formula	space group	method	result
BaGa2Te4	Cccm	r²SCAN+rVV10	volume of the conventional unit cell (28 atoms) 977.8 Å³
AlCu3Ca2	P6_3/mmc, #194	r²SCAN+D4	unit cell volume 214.0 Å³; number of formula units Z 2
Hf2TiFe6Sn3	Immm	PET-OMat-S (machine-learned potential)	cell volume V (Z = 2) 348.3 Å³
GaBSb2	R3m, #160	r2SCAN	volume of the unit cell (hexagonal axes, 12 atoms) 279.6 Å³
GaIr3	Cmmm, #65	r2SCAN	unit cell volume 113.3 Å³; number of formula units Z 2
rock-salt LiH	-	PBEsol	unit cell volume (Z = 4) 62.71 Å³
In4C2SSe	I-4	r2SCAN	volume of the conventional unit cell 342.7 Å³; number of atoms in the cell 16
AgCu2	P6_3/mmc, #194	EAM (force field)	unit cell volume (Z = 2) 84.45 Å³